1. trigonal Pb₂HgS₂Se (#164): PET-OMAD-S (machine-learned potential) (remark: doubtful: the cell is unstable against strain in DFT) elastic constant C11 53.74 GPa, elastic constant C12 74.66 GPa, elastic constant C13 46.22 GPa, elastic constant C33 85.46 GPa, elastic constant C44 -13.11 GPa
2. trigonal BaMgAu₂As₂ (#164): PET-OMat-S (machine-learned potential) elastic constant C11 141.6 GPa, elastic constant C12 66.84 GPa, elastic constant C13 30.79 GPa, elastic constant C33 63.96 GPa, elastic constant C44 -13.02 GPa